hexagonal RbKF2 (rubidium potassium fluoride) (P6_3/mmc, no. 194) was studied in r2SCAN+rVV10, where its formation energy equals -2.93 eV per atom. Within vdW-DF-cx, monoclinic MnO3Si (P2_1/c, no. 14) is found to have a formation energy of -2.27 eV per atom. Measurements on MnO3Si (rhodonite, P-1) find a formation enthalpy of -1318 kJ/mol (298 K).